Calculated properties

r²SCAN with HSE06 band edges run on SrZr(PO4)2 [P-1], La on Sr's site, in the growth that favours it most (remark: further charges may be stable) finished: formation energy with Fermi level at valence band top (charge +1) = -3.34 eV, formation energy with Fermi level at valence band top (charge 0) = 1.37 eV